Calculated properties

At the r2SCAN level, wurtzite gallium nitride [P63mc] shows a unit-cell volume of 45.73 Å³, a number of formula units Z of 2 and a volume per atom of 11.43 Å³.
According to r2SCAN, hexagonal GaAcGe [P63/mmc] has a unit cell volume (Z = 2) of 152.6 Å³.
At the r²SCAN+rVV10 level, triclinic TiGeNbTe4 [P-1] shows a cell volume (28 atoms) of 737.0 Å³ and a volume per atom of 26.32 Å³.
At the r²SCAN+rVV10 level, triclinic Cd8SbAsP2I4 [P1] shows a cell volume V (16 atoms) of 532.6 Å³.
At the LDA level, rhombohedral InCdPS [R3m] shows a unit cell volume (hexagonal axes, 12 atoms) of 290.9 Å³.
At the PBE level, spinel CdCr2Se4 [Fd-3m] shows a unit-cell volume (Z = 8) of 1280 Å³.
At the PBE+U level, MnAlBO4 [Ccc2] shows a conventional cell volume (Z = 8) of 680.4 Å³.
According to r²SCAN+U, BaBi4Cu3O12 [Im-3] has a cell volume V (40 atoms) of 541.6 Å³.